DFT results

1. ScNiPdAl [F4̄3m, no. 216]: r²SCAN colour CIELAB (L*) 69, colour CIELAB (a*) 8, colour CIELAB (b*) -4, colour CIELAB (C*) 9
2. Ba₃Pd₄Zn₂ [C2/m, no. 12]: r²SCAN colour CIELAB (L*) 73, colour CIELAB (a*) 0.00, colour CIELAB (b*) 2, colour CIELAB (C*) 2
3. Sc₂Pd₈P [Immm, no. 71]: r²SCAN colour CIELAB (L*) 76, colour CIELAB (a*) -1, colour CIELAB (b*) 1, colour CIELAB (C*) 1
4. Ti3BTe [P21/m]: r²SCAN colour CIELAB (L*) 76, colour CIELAB (a*) 1, colour CIELAB (b*) 1, colour CIELAB (C*) 1